Simulation summary

r2SCAN+rVV10 run on La-Pt-Ni-Ga compound La2Pt3NiGa4 (space group P-4m2), neutral Ga self-interstitial, 30-atom cell, chemical potentials of the pure elements finished: formation energy = 0.7 eV
r2SCAN meta-GGA run on anti-ThCr2Si2-type BiGd2O2, neutral Gd vacancy defect, gadolinium-rich environment finished: formation energy = 6.9 eV
HSE06 hybrid DFT run on ZnCu2GeS3Te (space group Cm), neutral Zn vacancy defect, 32-atom cell, chemical potentials of the pure elements (remark: doubtful: it includes the strain energy of another functional's geometry) finished: formation energy = 2.7 eV
r2SCAN+rVV10 run on Mo6MnTe6 (space group C2/m), neutral Te-on-Mo antisite (site 2 of 3), 26-atom cell, from the pure elements (remark: not the ground state) finished: formation energy = 2.7 eV
MACE-MPA-0 (machine-learned potential) run on magnesium cobalt nickel carbide MgCoNi2C (space group P4/mmm), neutral C vacancy defect, 30-atom cell, chemical potentials of the pure elements finished: formation energy = 0.2 eV
r2SCAN meta-GGA run on Ca-Au-Bi compound CaAuBi (space group R-3m), neutral antisite Ca on the Au sublattice, 24-atom cell, chemical potentials of the pure elements finished: formation energy = 0.3 eV
r2SCAN meta-GGA run on Fe-Mn-Al compound Fe2MnAl (space group I4mm), neutral Al vacancy defect, aluminum-rich environment finished: formation energy = 2.3 eV
MACE-MPA-0 (machine-learned potential) run on Hf3BSe3 (space group P21/m), neutral B vacancy, 28-atom cell, from the pure elements finished: formation energy = 2.4 eV
r2SCAN meta-GGA run on D024 TiPd3 (space group P63/mmc), neutral Pd vacancy, site 6g at 0.5 0 0, Pd-rich finished: formation energy = 2.0 eV
r2SCAN+D4 run on copper(III) fluoride (space group Im-3), neutral Cu self-interstitial, 32-atom supercell, F-rich conditions finished: formation energy = 3.1 eV
r2SCAN meta-GGA run on Sr-Pd-In compound Sr2Pd2In (space group C2/c), neutral In vacancy defect, indium-rich environment finished: formation energy = 2.3 eV
r2SCAN meta-GGA run on dihafnium silicide (space group I4/mcm), neutral Si vacancy defect, silicon-rich environment finished: formation energy = 3.8 eV
r2SCAN meta-GGA run on calcium gold germanide Ca6Au5Ge (space group Cmmm), neutral Ge vacancy defect, germanium-rich environment finished: formation energy = 1.0 eV
r2SCAN meta-GGA run on HgCu2SiSe4 (space group Pmn2_1), neutral Hg vacancy defect, mercury-rich environment finished: formation energy = 0.5 eV
r2SCAN meta-GGA run on Zr3SiO8 (space group I-42m), neutral Zr vacancy defect, 4d site (0, 0.5, 0.25), under Zr-rich conditions finished: formation energy = 15.9 eV
r2SCAN meta-GGA run on Ti3Cu3O (space group Fd-3m), neutral Ti vacancy, Ti-rich finished: formation energy = 2.0 eV
DFT (PBEsol) run on rubidium lithium cadmium oxide RbLiCd3O4 (space group Cm), neutral antisite Li on the Cd sublattice (site 3 of 3), 27-atom cell, chemical potentials of the pure elements finished: formation energy = 0.0 eV
r2SCAN meta-GGA run on Sc-Hf-Zr compound Sc2Hf2Zr (space group R-3m), neutral Hf self-interstitial, 35-atom cell, chemical potentials of the pure elements (remark: doubtful: a label or description may not fit the structure that was computed) finished: formation energy = 2.4 eV
r2SCAN meta-GGA run on cubic titanium disulfide, neutral Ti vacancy defect, titanium-rich environment finished: formation energy = 6.2 eV
PET-MAD-S 1.6 (machine-learned potential) run on Zr-Ir-Ga compound ZrIrGa2 (space group Cmcm), neutral antisite Ga on the Ir sublattice, 32-atom cell, chemical potentials of the pure elements finished: formation energy = 1.5 eV
r2SCAN meta-GGA run on Ca-Cu-Al compound CaCu4Al8 (space group I4/mmm), neutral Al vacancy defect, Al-rich chemical potentials, position 8j, (x, y, z) = (0.28, 0.5, 0) finished: formation energy = 0.9 eV
r2SCAN meta-GGA run on LaAsO4 (space group I41/a), neutral La vacancy, La-rich finished: formation energy = 15.1 eV
r2SCAN meta-GGA run on LaAlGe (space group I41md), neutral Al vacancy, Al-rich finished: formation energy = 0.5 eV
AM05 run on MgYPd2 (space group P4/mmm), neutral Mg vacancy, 32-atom cell, from the pure elements (remark: doubtful: it includes the strain energy of another functional's geometry) finished: formation energy = 2.2 eV
r2SCAN meta-GGA run on strontium bismuth oxide Sr7Bi3O2 (space group I4/mmm), neutral O vacancy defect, 24-atom cell, chemical potentials of the pure elements finished: formation energy = 6.7 eV
optPBE-vdW run on SnSi6C (space group P1), neutral Si-on-C antisite, 32-atom cell, from the pure elements finished: formation energy = -0.8 eV
DFT (PBEsol) run on Ba-Mg-Ga compound BaMgGa3 (space group I-4m2), neutral antisite Ba on the Mg sublattice, 25-atom cell, chemical potentials of the pure elements finished: formation energy = 1.5 eV
r2SCAN meta-GGA run on titanium chromium nitride Ti2CrN3 (space group P-3m1), neutral N vacancy defect (site 2 of 3), 48-atom cell, chemical potentials of the pure elements finished: formation energy = 2.6 eV
HSE06 hybrid DFT run on zirconium palladium antimonide ZrPdSb (space group Pnma), neutral Pd vacancy defect, 24-atom cell, chemical potentials of the pure elements (remark: doubtful: it includes the strain energy of another functional's geometry) finished: formation energy = 1.3 eV
r2SCAN meta-GGA run on hafnium titanium molybdenum nitride HfTi4MoN6 (space group C2/m), neutral interstitial O, 36-atom cell, chemical potentials of the pure elements finished: formation energy = 0.7 eV
r2SCAN meta-GGA run on copper gallium aluminum oxide Cu2GaAlO4 (space group P-3m1), neutral Al vacancy defect, aluminum-rich environment finished: formation energy = 8.8 eV
HSE06 hybrid DFT run on Ga7InN7As (space group Pm), neutral N vacancy defect (site 5 of 7), 32-atom cell, chemical potentials of the pure elements (remark: doubtful: it includes the strain energy of another functional's geometry) finished: formation energy = 3.5 eV